Y3Mg3CuAgAu [P-6, #174] was studied in r2SCAN meta-GGA, where its principal component of the electric field gradient at the silver site equals 4.38 ×10²¹ V/m² and its silver electric field gradient (EFG) asymmetry parameter equals 0.00. La2Fe2P2N [C2/m] was studied in r2SCAN meta-GGA, where its principal component of the electric field gradient at the lanthanum site equals -3.72 ×10²¹ V/m², its lanthanum electric field gradient (EFG) asymmetry parameter equals 0.48, its absolute value of eQV_zz/h at the lanthanum nucleus equals 18.5 MHz, its frequency of the uppermost La NQR line equals 3.88 MHz, its principal component of the electric field gradient at the iron site equals 2.27 ×10²¹ V/m² and its iron electric field gradient (EFG) asymmetry parameter equals 0.67. Within r2SCAN meta-GGA, Ca3Ag2Zn intermetallic [Cmmm, #65] is found to have a principal component of the electric field gradient at the silver site of 1.57 ×10²¹ V/m², a silver electric field gradient (EFG) asymmetry parameter of 0.24, a principal component of the electric field gradient at the zinc site of -0.37 ×10²¹ V/m², a zinc electric field gradient (EFG) asymmetry parameter of 0.58, an absolute value of eQV_zz/h at the zinc nucleus of 1.10 MHz and a frequency of the uppermost Zn NQR line of 0.312 MHz. Within r2SCAN+rVV10, FrEuPS4 [P21/m, #11] is found to have a principal component of the electric field gradient at the francium site of 15.0 ×10²¹ V/m², a francium electric field gradient (EFG) asymmetry parameter of 0.67, a principal component of the electric field gradient at the europium site of -8.91 ×10²¹ V/m², a europium electric field gradient (EFG) asymmetry parameter of 0.54, an absolute value of eQV_zz/h at the europium nucleus of 195 MHz and a frequency of the uppermost Eu NQR line of 55.5 MHz.